DFT results

When Ag8 Ga2 Zn3 in C2/m is calculated with r2SCAN, the cell volume (Z = 2) is 451.9 Å³.

When La1 Pb1 S1 in Pmmn is calculated with r2SCAN+rVV10, the unit cell volume (6 atoms) is 167.1 Å³.